Simulation summary

Calculations on Os$_{2}$LuSi$_{2}$ (I4/mmm, no. 139) with r²SCAN yield a unit cell volume of 162.7 Å³ and a number of atoms in the cell of 10. Calculations on In$_{23}$CdBeAg$_{7}$As$_{16}$Se$_{16}$ (P1, no. 1) with HSEsol yield a unit cell volume (Z = 1) of 1738 Å³. Calculations on InY$_{3}$Na$_{4}$O$_{8}$ (C2, no. 5) with r²SCAN yield a cell volume of 422.7 Å³ and a number of atoms in the cell of 32. With r²SCAN, we obtain for NiCoAs$_{2}$ (P$\bar{3}$m1, no. 164) a volume of the unit cell of 55.04 Å³ and a number of formula units Z of 1. Calculations on Ni$_{4}$LaSi (Cmmm, no. 65) with DFT-LDA yield a unit cell volume of 161.3 Å³ and a number of atoms in the cell of 12. Calculations on LiAg2CuSi2S6 (Pc) with HSE yield a unit cell volume (24 atoms) of 485.8 Å³. With r²SCAN, we obtain for RuSn$_{3}$Cu$_{8}$Se$_{4}$S$_{8}$ (Cm, no. 8) a unit-cell volume (Z = 2) of 977.8 Å³ and a volume per atom of 20.37 Å³. Calculations on AlIrHfMg (F$\bar{4}$3m, no. 216) with r²SCAN yield a volume of the conventional unit cell of 259.5 Å³ and a number of atoms in the cell of 16. Calculations on α-BeCl2 (Ibam) with HSE06+D3 yield a cell volume V (Z = 4) of 259.8 Å³. Calculations on Sn$_{2}$InIr (Cmcm, no. 63) with r²SCAN yield a unit cell volume (16 atoms) of 344.2 Å³. With r2SCAN+D4, we obtain for ZnCd$_{5}$SeS$_{3}$Te$_{2}$ (Cm, no. 8) a unit cell volume (Z = 2) of 663.0 Å³. Calculations on Fe$_{3}$Mn$_{5}$ (R32, no. 155) with MEAM (force field) yield a cell volume (hexagonal axes) of 296.3 Å³ and a number of atoms in the cell of 24. Calculations on Mo$_{3}$B$_{2}$ (P4/mbm, no. 127) with GGA-PBE yield a volume of the unit cell of 114.7 Å³ and a number of atoms in the cell of 10. With PET-OMat-S (machine-learned potential), we obtain for AlGa$_{3}$N$_{4}$ (Cm, no. 8) a unit cell volume of 183.5 Å³ and a number of formula units Z of 2. With MACE-MPA-0 (machine-learned potential), we obtain for Ta2TiC3 (Immm) a cell volume V (12 atoms) of 130.1 Å³ and a volume per atom of 10.84 Å³. Calculations on Zr$_{7}$H$_{8}$ (R$\bar{3}$m, no. 166) with r²SCAN yield a unit cell volume (hexagonal axes, Z = 3) of 549.9 Å³. With r²SCAN, we obtain for chalcopyrite AgAlSe2 (I-42d) a unit-cell volume of 393.1 Å³, a number of formula units Z of 4 and a volume per atom of 24.57 Å³. Calculations on GaSe (P$\bar{6}$m2, no. 187) with optB86b-vdW yield a volume of the unit cell of 199.2 Å³ and a number of atoms in the cell of 8. With PET-OMat-S (machine-learned potential), we obtain for Y2O3 (R-3c) a unit cell volume (hexagonal axes) of 442.5 Å³ and a number of atoms in the cell of 30. With PET-OMAD-S (machine-learned potential), we obtain for PbSe$_{2}$ (Pa$\bar{3}$, no. 205) a unit cell volume of 365.3 Å³ and a number of atoms in the cell of 12. With GGA-PBEsol, we obtain for NbZrSi$_{2}$ (Pmc2$_{1}$, no. 26) a volume of the unit cell of 258.9 Å³ and a number of atoms in the cell of 16. With r²SCAN, we obtain for InNaK$_{2}$P$_{2}$ (Ibam, no. 72) a unit-cell volume (Z = 4) of 656.9 Å³ and a volume per atom of 27.37 Å³. Calculations on A-type Lu2O3 (P-3m1) with CHGNet 0.3.0 (machine-learned potential) yield a cell volume V of 63.53 Å³ and a number of formula units Z of 1. Calculations on YF$_{3}$ (P6$_{3}$/mmc, no. 194) with r²SCAN yield a unit cell volume of 92.24 Å³ and a number of formula units Z of 2.